Simulation summary

Crystal	Space group	Case	Method	Result
AlNiGe	F-43m, #216	external pressure of 8 GPa	N12	lowest optical phonon at the zone centre (negative if imaginary) 241.7 cm⁻¹
SnPdMgSc	F-43m, #216	-	DFT (r2SCAN)	shear modulus 15.6 GPa; Young's modulus 44.0 GPa; Poisson ratio 0.41; density 6.32 g/cm³; hydrostatic bulk modulus 85.2 GPa; universal anisotropy index 23
Rh<sub>4</sub>Cu<sub>3</sub>BaO<sub>12</sub>	Im-3, #204	-	DFT (r2SCAN)	site moments (Rh) 0.12 μB; site moments (O) 0.04 μB
ordered Gd<sub>2</sub>W<sub>1.75</sub>Mo<sub>1.25</sub>O<sub>12</sub>	P1, #1	-	r2SCAN, with HSE06's ε∞	highest vibration at Γ, with the longitudinal shift 1005 cm⁻¹; width of negative permittivity between 770 and 1250 cm⁻¹ 124 cm⁻¹
TlLa5Se8	I-4	-	r2SCAN+rVV10	field gradient Vzz (Tl) 7.31 ×10²¹ V/m²; field gradient's asymmetry (Tl) 0.00
Ba<sub>7</sub>Sb<sub>4</sub>O	C2/m, #12	neutral V<sub>Ba</sub> (site 4 of 4), cell size N<sub>atoms</sub> = 36	rMS-RPBEl	theoretical widest gap near the Fermi level 1.056 eV; theoretical gap between filled and empty levels 0.160 eV
ScMn4Ga4Al4	I4/mmm	-	DFT (r2SCAN)	largest atomic moment 2.76 μB; magnetisation 0.61 T; size of the spin polarisation at Fermi level 44 %; lead of parallel spins over the best other order 13 meV per magnetic atom
DyCu2Si2	I4/mmm	-1% uniaxial strain along [001]	SevenNet-l3i5 (machine-learned potential)	volume 16 Å³/atom